Computed values

KAgH$_{2}$ (C2/m) / vdW-DF-cx / unit cell volume (Z = 4): 293.1 Å³
KGeBr2F (P21/m) / r2SCAN+rVV10 / unit cell volume (10 atoms): 305.4 Å³ / volume per atom: 30.54 Å³
Sr$_{6}$Tl$_{2}$Ga$_{9}$Al$_{6}$Ge$_{31}$ (R32) / r²SCAN / unit cell volume (hexagonal axes): 3745 Å³ / number of atoms in the cell: 162
GeS (P4/nmm) / DFT-LDA (remark: doubtful) / unit cell volume: 73.95 Å³ / number of formula units Z: 2 / volume per atom: 18.49 Å³
delta-WN (P$\bar{6}$m2) / vdW-DF3-opt2 / unit cell volume (Z = 1): 20.48 Å³
Pd2AuIn4 (C2/m) / GGA-PBEsol / unit cell volume: 295.9 Å³ / number of atoms in the cell: 14 / volume per atom: 21.13 Å³
NaMg$_{2}$AlSe$_{2}$S$_{2}$ (Fmm2) / WC / unit cell volume (32 atoms): 783.5 Å³ / volume per atom: 24.48 Å³
RbBiS$_{2}$ (R3m) / PET-OMat-S (machine-learned potential) / unit cell volume (hexagonal axes, 12 atoms): 354.6 Å³
Ti$_{3}$Ta$_{2}$ (P3m1) / GGA-PBEsol / unit cell volume: 172.2 Å³ / number of formula units Z: 2
gamma-CoV$_{2}$O$_{6}$ / PBE+U / unit cell volume: 311.9 Å³ / number of formula units Z: 3
Sr4S3Se (Pm-3m) / r²SCAN / unit cell volume (8 atoms): 227.8 Å³
Cs$_{3}$ScSb$_{2}$ (Ibam) / r2SCAN+rVV10 / unit cell volume (24 atoms): 1117 Å³